Simulation summary

formula, symmetry, case, functional, result
(110)-oriented FePt2Zn surface, P4/mmm, 5.9 Å thick, HSE06 hybrid DFT, average DOS within approximately ±0.2 eV of the Fermi level 0.232 states/eV per atom; spin polarization near the Fermi level -13.34 %; largest on-site spin moment 3.546 μB
AgAuSn, R-3m, -, r2SCAN meta-GGA, "average DOS within approximately ±0.2 eV of the Fermi level 0.294 states/eV per atom; direction-averaged Drude plasma frequency 5.633 eV; in-plane Drude plasma frequency 6.108 eV; bare c-axis plasma frequency ω_p,c 4.538 eV; orientation-averaged ρλ product 15.25 10⁻¹⁶ Ω m²; ρλ figure of merit for basal-plane transport 13.05 10⁻¹⁶ Ω m²"
V3Mo, Immm, -, HISS, average DOS within approximately ±0.2 eV of the Fermi level 0.978 states/eV per atom; ⟨v_F⟩ 4.318 10⁵ m/s
BaMgAlSn2, I-4m2, shear strain of +2.25% between the [001] and [100] directions, LDA (VWN), average DOS within approximately ±0.2 eV of the Fermi level 0.409 states/eV per atom
Ca2IrO4, I4/mmm, fixed Sr2IrO4 cell, DFT (PBEsol), average DOS within approximately ±0.2 eV of the Fermi level 0.540 states/eV per atom
Ni2In3, P-3m1, -, r2SCAN meta-GGA, "average DOS within approximately ±0.2 eV of the Fermi level 0.313 states/eV per atom; direction-averaged Drude plasma frequency 5.209 eV; in-plane Drude plasma frequency 5.581 eV; bare c-axis plasma frequency ω_p,c 4.371 eV; orientation-averaged ρλ product 14.45 10⁻¹⁶ Ω m²; ρλ figure of merit for basal-plane transport 12.81 10⁻¹⁶ Ω m²"
ScHfTe4, P2/m, -, vdW-DF-cx, average DOS within approximately ±0.2 eV of the Fermi level 0.371 states/eV per atom
Sc3InO, Pm-3m, -, HSE06 hybrid DFT, average DOS within approximately ±0.2 eV of the Fermi level 0.491 states/eV per atom